{"compound": "rhombohedral LaLi2CsI6", "space_group": "#148", "method": "r2SCAN+rVV10", "volume of the unit cell (hexagonal axes, Z = 3) [Å³]": 1384}
{"compound": "SnSe2", "space_group": "I-42d", "method": "r2SCAN", "volume of the unit cell (Z = 4) [Å³]": 389.9}
{"compound": "LaAg2GaGe", "space_group": "P4/nmm", "method": "r2SCAN", "volume of the unit cell (10 atoms) [Å³]": 210.5, "volume per atom [Å³]": 21.05}
{"compound": "Ti4P5", "space_group": "I4/m", "method": "HSE06", "volume of the unit cell (18 atoms) [Å³]": 294.1}
{"compound": "Ti5Rh3", "space_group": "P4/mmm", "method": "MACE-MPA-0 (machine-learned potential)", "volume of the unit cell (Z = 1) [Å³]": 121.9}
{"compound": "orthorhombic Zn7S3Se2Te2", "space_group": "#44", "method": "PBE", "volume of the unit cell (Z = 2) [Å³]": 659.2}
{"compound": "rhombohedral Al4Cu2Co", "space_group": "#166", "method": "PBEsol", "volume of the unit cell (hexagonal axes) [Å³]": 279.1, "number of formula units Z": 3, "volume per atom [Å³]": 13.29}
{"compound": "monoclinic W2SSe3", "space_group": "#12", "method": "PET-MAD-S 1.6+D3(BJ) (machine-learned potential)", "volume of the unit cell [Å³]": 482.9, "number of formula units Z": 4}
{"compound": "monoclinic Ba2B6O13H4", "space_group": "#4", "method": "HSE06", "volume of the unit cell (Z = 2) [Å³]": 501.5}
{"compound": "Au2HgGeS2Te2", "space_group": "Fmm2", "method": "PBEsol", "volume of the unit cell [Å³]": 844.4, "number of atoms in the cell": 32}
{"compound": "tetragonal Zr2SnCaO6", "space_group": "#123", "method": "PBE", "volume of the unit cell (10 atoms) [Å³]": 143.3}
{"compound": "tetragonal Tl2Cs2SI2", "space_group": "#139", "method": "r2SCAN+rVV10", "volume of the unit cell (14 atoms) [Å³]": 664.6}